DFT results

With r2SCAN+SOC, we obtain for SiO2 in Ima2, #46 a spin splitting ΔE_VB of 1 meV and a spin splitting Δ_CB of 0.00 meV.

Calculations on La2NF in R-3m, #166 with r²SCAN yield a colour parameter L* of 82, a CIELAB red-green coordinate a* of -9, a CIELAB b* (+ yellow, − blue) of 49 and a C* of 50.

With r²SCAN, we obtain for TlBe2Hf2 in Cmmm, #65 an unscreened Drude ħω_p of 3.83 eV, a lowest of the three principal unscreened plasma energies of 2.82 eV, a lowest volume plasmon energy E_p of 15.86 eV, a percentage of solar radiation absorbed by an opaque slab of 46 %, a T_vis of a 10 nm film of 26 % and an energy width ΔE of the hyperbolic window of 0.00 eV.

Calculations on Ni2Pt2GeSi in P4mm, #99 with GGA-PBEsol yield a density of states within about 0.4 eV of the Fermi energy of 0.207 states/eV per atom.

Calculations on VNi2AgS4 in P-42m, #111 (-1% isotropic strain within the (001) plane) with v2-sregTM yield a theoretical band-gap energy of 0.00 eV.

With r2SCAN+rVV10 with HSE06 band edges, we obtain for Bi2MgO6(110) contacted by TaP(001) (remark: this method failed a lab check: a barrier's change between two metals on one substrate) an n-type barrier height of -1.18 eV and a p-type barrier height of 2.25 eV.

Calculations on the (211) surface of PbBiTeI3 in P-4m2 with r2SCAN+rVV10 yield an E_surf of 0.26 J m-2.

With r2SCAN+rVV10, we obtain for SnCa3Se4 in P4/mmm, #123 an enthalpy of formation of -1.85 eV/atom.